## RhCo3 [P-6m2]
rVV10 results
volume of the unit cell: 48.64 Å³
number of atoms in the cell: 4

## Al3H12O12V [No. 1]
r²SCAN results
cell volume (28 atoms): 194.9 Å³
volume per atom: 6.960 Å³

## CaFeH3 [No. 221]
r²SCAN results
cell volume V (Z = 1): 42.70 Å³
volume per atom: 8.540 Å³

## AsLi2O6Ta [No. 146]
MACE-MPA-0+D3(BJ) (machine-learned potential) results
unit cell volume (hexagonal axes): 311.2 Å³
number of formula units Z: 3

## AlAsInP [No. 156]
SevenNet-0 (machine-learned potential) results
cell volume (4 atoms): 99.24 Å³

## SSeSn [No. 127]
r²SCAN results
unit cell volume (Z = 4): 290.9 Å³

## AsPZn3 [No. 67]
PET-MAD-S 1.6 (machine-learned potential) results
cell volume V (20 atoms): 379.4 Å³

## Al2BaMg2N4 [No. 8]
r2SCANh results
volume of the unit cell (Z = 2): 229.5 Å³
volume per atom: 12.75 Å³

## ZrSi (zirconium monosilicide) [No. 225]
r²SCAN results
volume of the unit cell: 157.7 Å³
number of formula units Z: 4
volume per atom: 19.71 Å³

## Cd5O6Zn [No. 155]
r²SCAN results
conventional cell volume (hexagonal axes, Z = 3): 528.1 Å³

## SnO2 (tin dioxide) [No. 180]
rigid-ion Morse (force field) results
volume of the unit cell: 216.3 Å³
number of atoms in the cell: 9

## Ag8Ga2Sb [No. 12]
MACE-MPA-0 (machine-learned potential) results
cell volume: 406.6 Å³
number of atoms in the cell: 22

## scheelite zirconium germanate
SevenNet-l3i5 (machine-learned potential) results
volume of the unit cell (Z = 4): 260.3 Å³

## RbSr2TlI6 [R3]
optB88-vdW results
unit cell volume (hexagonal axes): 1453 Å³
number of formula units Z: 3
volume per atom: 48.42 Å³

## InTe (indium monotelluride) [No. 71]
HSE results
unit cell volume: 239.1 Å³
number of atoms in the cell: 8
volume per atom: 29.88 Å³

## Cs3CuF5 [No. 15]
r²SCAN results
cell volume (Z = 4): 814.3 Å³

## F6K5Rb [No. 12]
r²SCAN results
conventional cell volume: 465.8 Å³
number of atoms in the cell: 24

## Y2O2Se (yttrium oxyselenide) [No. 164]
CHGNet 0.3.0 (machine-learned potential) results
unit cell volume: 89.07 Å³
number of formula units Z: 1

## GeO4Si [No. 65]
MACE-MPA-0+D3(BJ) (machine-learned potential) results
unit cell volume: 104.7 Å³
number of formula units Z: 2
volume per atom: 8.724 Å³

## FeSb2 [Pnnm]
r²SCAN results
cell volume V (Z = 2): 126.6 Å³

## AgAl3As2Te2 [No. 115]
HSE06+D3 results
unit cell volume: 203.8 Å³
number of formula units Z: 1

## AlTe (aluminum monotelluride) [No. 194]
r2SCAN+rVV10 results
unit cell volume: 250.9 Å³
number of atoms in the cell: 8
volume per atom: 31.36 Å³

## HfSi2V [No. 55]
r²SCAN results
volume of the unit cell (Z = 12): 731.0 Å³
volume per atom: 15.23 Å³

## AuCsO8S2 [No. 14]
r²SCAN results
unit cell volume: 793.4 Å³
number of atoms in the cell: 48